Sr₃S₂I₂ (C2/m, #12) by r2SCAN+rVV10 -> electron band mass 0.58 mₑ
Na₂C₆O₆S₂Cl₄·2H₂O (P2₁/c, #14) by r2SCAN+rVV10 -> S quadrupolar coupling constant CQ (absolute value) 3.08 MHz, highest-frequency S NQR line 1.62 MHz
Li2Pb2Se3 (C2/m) by DFT (PBEsol) -> computed min. direct gap 0.904 eV
HgGa₂Se₂ (R3̄m, #166) by r2SCAN+rVV10 -> gallium electric field gradient (Vzz) -8.76 ×10²¹ V/m², η of the EFG at Ga 0.00, Ga quadrupolar coupling constant CQ (absolute value) 36.2 MHz, highest-frequency Ga NQR line 18.1 MHz, selenium electric field gradient (Vzz) -9.28 ×10²¹ V/m², η of the EFG at Se 0.00
NASICON-type SrZr₄(PO₄)₆, hole transport by r2SCAN with spin–orbit coupling (remark: The holes are so heavy that they may hop rather than move in bands, which the calculation assumes) -> Seebeck coefficient at 600 K and a carrier concentration of 1e+18 cm⁻³ 822 μV K⁻¹, Seebeck coefficient at 600 K and a carrier concentration of 1e+19 cm⁻³ 624 μV K⁻¹, Seebeck coefficient at 600 K and a carrier concentration of 1e+20 cm⁻³ 425 μV K⁻¹, Seebeck coefficient at 600 K and a carrier concentration of 1e+21 cm⁻³ 225 μV K⁻¹
HgZnSeS (R3m) by HSE06 with spin–orbit coupling -> intrinsic carrier density at 900 K 1.5e+16 cm⁻³
2H-MoSe2 (P63/mmc) by r2SCAN+rVV10 -> mean linear expansion coefficient α at 1000 K 7.6 ppm/°C, mean linear expansion coefficient α at 1300 K 7.6 ppm/°C
KZnF₃(110) [Pm3̄m] with a LiPb(112̄0) [R3̄m] overlayer, lattice match 2 by r2SCAN+rVV10 with HSE06 band edges (remark: this method failed a lab check: a barrier's change between two metals on one substrate) -> electron injection barrier 0.873 eV, hole injection barrier 5.50 eV